According to r2SCAN meta-GGA, orthorhombic Ba2SrAg intermetallic (Cmcm) has a formation energy relative to the convex hull of 26 meV/atom, a cohesive energy of 2.31 eV atom⁻¹, a DOS at EF of 0.99 per eV per atom, a band-structure Sommerfeld coefficient γ_band of 9.36 mJ/(mol K²) and a crystal density of 4.08 g/cm³.

At the r2SCAN+U level, NiSbAsO6 (P-31c) shows a vibrational entropy S_vib at T = 50 K of 6.3 J/(mol K), a vibrational entropy S_vib at T = 100 K of 27.9 J/(mol K), a vibrational entropy S_vib at T = 200 K of 85.5 J/(mol K), a vibrational entropy S_vib at T = 298 K of 140.4 J/(mol K), a vibrational entropy S_vib at T = 600 K of 268.2 J/(mol K) and a vibrational entropy S_vib at T = 1000 K of 376.2 J/(mol K).

At the r2SCAN meta-GGA level, orthorhombic yttrium cobalt silicide Y3Co2Si2 (Pbcm) shows a formation energy relative to the convex hull of 48 meV/atom, a cohesive energy of 5.03 eV atom⁻¹, a DOS at EF of 0.47 per eV per atom, a band-structure Sommerfeld coefficient γ_band of 7.84 mJ/(mol K²) and a crystal density of 5.54 g/cm³.

At the r2SCAN, harmonic level, Cu3As (Pm-3m) shows an upper-to-lower edge frequency ratio of the lowest phonon band gap (r2SCAN, 1 if no gap) of 1, a ZPVE (r²SCAN) of 24.4 meV/atom and a S_vib(298 K, r2SCAN) of 152.8 J/(mol K). In experiments on Cu3As (phase not stated), the standard entropy is 137.24 J/(mol K) (298.15 K).

According to r2SCAN meta-GGA, monoclinic lanthanum iron carbide La2Fe2C3 (C2/m) has a formation energy relative to the convex hull of 119 meV/atom, a cohesive energy of 5.83 eV atom⁻¹, a DOS at EF of 0.39 per eV per atom, a band-structure Sommerfeld coefficient γ_band of 6.37 mJ/(mol K²) and a crystal density of 6.79 g/cm³.

According to PBEsol+DMFT, Hf2VS4Te2 (Cm) has a Sommerfeld constant of 40.509 mJ/(mol K²).

According to r2SCAN meta-GGA, rhombohedral ThSc2 intermetallic (R-3m) has a formation energy relative to the convex hull of 31 meV/atom, a cohesive energy of 4.63 eV atom⁻¹, a DOS at EF of 1.34 per eV per atom, a band-structure Sommerfeld coefficient γ_band of 9.48 mJ/(mol K²), a crystal density of 6.58 g/cm³ and a spin-orbit-corrected formation energy per atom of 0.030 eV atom⁻¹.

According to r2SCAN meta-GGA, tetragonal Sr2Ti2As2OF2 (I4/mmm) has a heat capacity at constant volume (50 K) of 46.8 J/(mol K), a heat capacity at constant volume (100 K) of 118.8 J/(mol K), a heat capacity at constant volume (200 K) of 180.9 J/(mol K), a heat capacity at constant volume (298 K) of 201.6 J/(mol K), a heat capacity at constant volume (600 K) of 217.8 J/(mol K) and a heat capacity at constant volume (1000 K) of 222.3 J/(mol K).